First-principles data

1. non-crystalline silicon-oxygen (33.3 at.% Si and 66.7 at.% O), Pt_i, site-to-site average: HSE06 (remark: this method missed its lab check; a learned potential made the glass; HSE06 spreads holes too much in silica) vertical charge transition level above the VBM, charge +2 to +1 2.86 eV, vertical trap depth below the conduction band edge for q = +2 → +1 4.63 eV, vertical charge transition level above the VBM, charge +1 to 0 5.17 eV, vertical trap depth below the conduction band edge for q = +1 → 0 2.32 eV, vertical charge transition level above the VBM, charge 0 to +1 1.11 eV, vertical trap depth below the conduction band edge for q = 0 → +1 6.38 eV
2. non-crystalline tungsten-oxygen (25 at.% W and 75 at.% O), Sb_W, site-to-site average: HSE06 (remark: this method missed its lab check; a learned potential made the glass; only 3 of 6 sites gave a value) vertical charge transition level above the VBM, charge -2 to -3 3.56 eV, vertical trap depth below the conduction band edge for q = -2 → -3 0.18 eV
3. non-crystalline germanium-oxygen (33.3 at.% Ge and 66.7 at.% O), holes trapped by the film itself, site-to-site average: HSE06 (remark: this method missed its lab check; a learned potential made the glass) vertical charge transition level above the VBM, charge +1 to 0 2.44 eV, vertical trap depth below the conduction band edge for q = +1 → 0 2.78 eV
4. amorphous SrTiO3, interstitial O, mean over sites: HSE06 (remark: this method missed its lab check; a learned potential made the glass) vertical charge transition level above the VBM, charge +1 to 0 3.20 eV, vertical trap depth below the conduction band edge for q = +1 → 0 1.61 eV, vertical charge transition level above the VBM, charge -1 to -2 3.66 eV, vertical trap depth below the conduction band edge for q = -1 → -2 1.15 eV, vertical charge transition level above the VBM, charge -2 to -1 0.25 eV, vertical trap depth below the conduction band edge for q = -2 → -1 4.56 eV